Simulation summary

## SnTiS2Se2 (space group P-1)
r2SCAN+D3(BJ) results
unit cell volume (Z = 1): 136.0 Å³
volume per atom: 22.66 Å³

## α-AgGaO2 (space group R-3m)
WC results
unit cell volume (hexagonal axes): 145.3 Å³
number of formula units Z: 3

## NiPd5Sn8 (space group P1)
MACE-MPA-0 (machine-learned potential) results
unit cell volume (14 atoms): 290.6 Å³

## Sc3NiGa3Ge2 (space group P-62m)
LAK results
remark: doubtful: the cell isn't fully relaxed
unit cell volume (Z = 1): 155.8 Å³
volume per atom: 17.31 Å³

## AgBiS2 (space group R-3m)
r2SCAN+rVV10 results
unit cell volume (hexagonal axes, Z = 18): 1618 Å³
volume per atom: 22.47 Å³

## W2MoPt (space group P4/mmm)
DFT-r2SCAN results
unit cell volume: 62.09 Å³
number of atoms in the cell: 4

## YTiZrIr2 (space group I-4m2)
HSE03 results
unit cell volume (10 atoms): 205.7 Å³

## Na3Cu2FeO6 (space group C2/m)
r2SCAN+U results
unit cell volume: 245.5 Å³
number of formula units Z: 2

## ordered In0.25Al0.75As0.25Sb0.75 (space group Pm)
SCAN0 results
unit cell volume: 226.9 Å³
number of atoms in the cell: 8
volume per atom: 28.37 Å³

## CSi3 (space group P-4m2)
MACE-MPA-0 (machine-learned potential) results
remark: doubtful: it relaxed to a cell whose proportions differ from the given one's by over 8%
unit cell volume (4 atoms): 57.74 Å³
volume per atom: 14.44 Å³

## La3FeAl2O9 (space group P4/mmm)
PET-OMat-S (machine-learned potential) results
unit cell volume: 168.3 Å³
number of atoms in the cell: 15

## CsLiMgI4 (space group I-4)
DFT-r2SCAN results
unit cell volume: 654.1 Å³
number of atoms in the cell: 14
volume per atom: 46.72 Å³

## PtPdSi2 (space group Pmn21)
PET-MAD-S 1.6 (machine-learned potential) results
unit cell volume: 119.3 Å³
number of atoms in the cell: 8
volume per atom: 14.91 Å³

## Al3In2GaSe6 (space group Cm)
HSE06+D3 results
unit cell volume: 643.6 Å³
number of atoms in the cell: 24

## OsO4 (space group I-42m)
rev-vdW-DF2 results
unit cell volume: 160.9 Å³
number of atoms in the cell: 10

## Mn2CoGe (space group Imm2)
DFT-r2SCAN results
unit cell volume (Z = 2): 105.0 Å³
volume per atom: 13.13 Å³

## Ni4Be3Ge (space group P4/mmm)
DFT-PBEsol results
unit cell volume (Z = 1): 76.48 Å³

## YPd2Sn2 (space group P4/nmm)
DFT-r2SCAN results
unit cell volume: 216.0 Å³
number of formula units Z: 2

## Fe3Zn5 (space group Cmmm)
DFT-r2SCAN results
unit cell volume: 205.0 Å³
number of formula units Z: 2

## Hf4ZrS3 (space group P-6m2)
DFT-r2SCAN results
unit cell volume: 152.1 Å³
number of formula units Z: 1
volume per atom: 19.01 Å³

## SrMgAu2Zn2 (space group P-3m1)
DFT-PBEsol results
unit cell volume: 123.4 Å³
number of atoms in the cell: 6

## ordered Ga0.8Al0.2P0.4As0.6 (space group R3m)
PW91 results
unit cell volume (hexagonal axes): 685.3 Å³
number of atoms in the cell: 30

## Ta4Ir (space group I4/m)
DFT-HSE06 results
unit cell volume (Z = 2): 170.7 Å³

## Zr4NbAl3 (space group P4/mmm)
DFT-r2SCAN results
unit cell volume (Z = 1): 156.5 Å³